First-principles data

r²SCAN+rVV10 predicts that Y5SnSe4 (I4/m) has an average interband ε₂ between 800 and 2500 nm of 6.5.

r2SCAN gives LaCo3Si7 (R-3c) an interband imaginary permittivity ε″ at 3 eV of 23 and an interband imaginary permittivity ε″ at 5 eV of 18.

r2SCAN predicts that monoclinic O4SnTi (Cm, No. 8) has a max. phonon frequency of 811 cm⁻¹, a highest LO phonon frequency at Γ of 811 cm⁻¹, an average phonon wavenumber of 386 cm⁻¹, a Debye temperature from the mean lattice vibrational frequency of 741 K, a largest phonon band gap of 0 cm⁻¹ and an energy of zero-point lattice vibrations of 71.8 meV per atom.

r²SCAN+U predicts that triclinic O7P2VZn (P-1, No. 2) has a total magnetic moment per atom of 0.0 Bohr magnetons per atom.

r2SCAN predicts that Ge in place of Si at the interface of CoSi2(111) on Si(111), type B (1.95×10¹⁴ per cm²) (remark: the contact is strongly strained; an idealized interface; this method failed its lab check) has a relative energy E_rel on an interior Si lattice site (main interface site taken as zero) of 0.05 eV, an E(Si site, 6th atomic layer of Si) − E(main interface site) of 0.05 eV, a solute energy relative to the main interface site (Si site, third atomic layer on the Si side) of 0.05 eV, a solute energy relative to the main interface site (Si site, second atomic layer on the Si side) of 0.00 eV, a relative energy when substituting for Si in the first Si atomic layer (main interface site = 0) of 0.11 eV and an E(Si site, 1st atomic layer of CoSi2) − E(main interface site) of 0.48 eV.

r²SCAN+rVV10 gives monoclinic KNi(N2HS2)(CN)2 (P21/c, No. 14) an energy above hull (E_hull) of 331 meV per atom, an atomisation energy per atom of 4.50 eV/atom and a ρ of 2.17 g cm⁻³.

PBEsol gives hexagonal GeIrTi (P-6m2, No. 187) a lowest zone-centre optic mode frequency (negative when imaginary) of 108.0 cm⁻¹.

HSE06 gives Mn on Si's site in BaSi(PO4)2 (C2/m) a (-/0) acceptor level above the valence band of 2.53 eV, a (-/0) acceptor level below the conduction band of 4.87 eV, a (2-/-) double acceptor level above the valence band of 4.55 eV and a (2-/-) double acceptor level below the conduction band of 2.84 eV.

r2SCAN gives Sr3Mg2Zn (P4/mmm) an electric field gradient Vzz at Mg of -0.08 ×10²¹ V/m², a (Vxx − Vyy)/Vzz at the Mg site of 0.00, a Mg quadrupolar coupling constant CQ (absolute value) of 0.376 MHz, a highest Mg NQR frequency of 0.113 MHz, an electric field gradient Vzz at Zn of -0.07 ×10²¹ V/m² and a (Vxx − Vyy)/Vzz at the Zn site of 0.00.

r2SCAN predicts that monoclinic As2CuO7Sc (C2, No. 5) has an electron band mass of 0.48 m_0.

r2SCAN predicts that AgAuAl (P-6m2) has an electronic DOS at the Fermi energy of 0.30 per eV per atom.

r2SCAN predicts that stillwellite-type BCaO5P has an average atomic basin volume of calcium from Bader analysis of 12.0 Å³, an average atomic basin volume of boron from Bader analysis of 1.1 Å³, an average atomic basin volume of phosphorus from Bader analysis of 2.8 Å³ and an average atomic basin volume of oxygen from Bader analysis of 13.8 Å³.